crystal; symmetry; functional; remark; ratio of bulk modulus to shear modulus; longitudinal wave speed cL [km/s]; sound velocity vT (shear mode) [km/s]; average sound speed v_avg [km/s]; Debye temp. [K]; minimum lattice contribution to the thermal conductivity [W m-1 K-1]
C4H14N2O6S2Zn; C2/c; r2SCAN+rVV10; -; 3.71; 4.19; 1.87; 2.10; 294; 0.97
ordered Sc3Se0.5S1.5; P2_1/m; r²SCAN; metallic, and in good metals electrons carry most of the heat; 1.91; 6.27; 3.48; 3.88; 428; 1.0
V3SiS6; P6_3/mcm; r²SCAN; -; 1.16; 6.26; 3.97; 4.36; 511; 1.2
La2IrAl3; R-3m; r²SCAN; metallic, and in good metals electrons carry most of the heat; 1.86; 4.69; 2.62; 2.92; 317; 0.73
Zn2(O2)F4; C2/m; r2SCAN+rVV10; -; 2.15; 3.32; 1.78; 1.99; 239; 0.63
BiB3S6; P1; r²SCAN; -; 1.37; 4.68; 2.85; 3.15; 361; 0.86
SrLaY2Co; P4/mmm; r²SCAN; metallic, and in good metals electrons carry most of the heat; 1.56; 3.79; 2.23; 2.47; 228; 0.44
SrBiAuSe3; P21/m; r2SCAN+rVV10; metallic, and in good metals electrons carry most of the heat; 2.30; 3.14; 1.65; 1.84; 185; 0.41
ScZrSe2; Imm2; r²SCAN; metallic, and in good metals electrons carry most of the heat; 1.53; 5.70; 3.37; 3.73; 407; 0.93
Cd2SiO4 (cadmium orthosilicate); Fddd; r²SCAN; -; 2.86; 5.63; 2.75; 3.09; 396; 1.1
Fe2TaS3; P2_1/m; r2SCAN+rVV10; metallic, and in good metals electrons carry most of the heat; 1.71; 3.45; 1.98; 2.20; 249; 0.60
TaAl12; Im-3; r²SCAN; metallic, and in good metals electrons carry most of the heat; 2.97; 5.65; 2.73; 3.06; 355; 0.93
CaLaPt2As2; P-3m1; r²SCAN; metallic, and in good metals electrons carry most of the heat; 2.40; 4.05; 2.09; 2.34; 249; 0.58
Rb2Si2S5; C2/c; r2SCAN+rVV10; -; 2.16; 3.34; 1.78; 1.99; 197; 0.42
Sr3LaCr2O8; Amm2; r2SCAN+U; -; 1.72; 6.83; 3.91; 4.34; 549; 1.5
C10H12O3N2; P1; r2SCAN+rVV10; -; 1.56; 4.11; 2.42; 2.68; 373; 1.1
WPd6Pt2; C2/m; r²SCAN; metallic, and in good metals electrons carry most of the heat; 2.71; 4.71; 2.34; 2.63; 317; 0.86
Ba3Sr9Al4O16F4; P422; r²SCAN; -; 1.62; 5.93; 3.45; 3.83; 465; 1.2
Ag5As; Cmmm; r²SCAN; metallic, and in good metals electrons carry most of the heat; 3.99; 3.70; 1.60; 1.81; 208; 0.57
CaMg10Ag2; Fmmm; r²SCAN; metallic, and in good metals electrons carry most of the heat; 2.03; 5.04; 2.75; 3.07; 323; 0.73
NiSnO3; R-3; r2SCAN+U; -; 2.21; 6.61; 3.51; 3.93; 523; 1.5
BaIr2Al5; Immm; r²SCAN; metallic, and in good metals electrons carry most of the heat; 1.18; 4.06; 2.56; 2.82; 304; 0.67
Ca2ZnSb; Amm2; r2SCAN+rVV10; metallic, and in good metals electrons carry most of the heat; 1.38; 4.62; 2.81; 3.10; 306; 0.63
MgGa2TiO6; R3; r²SCAN; -; 2.29; 7.94; 4.17; 4.67; 647; 2.0